Computed values

According to optB86b-vdW, Ge2Te3 in R-3m has a calculated bandgap of 0.00 eV.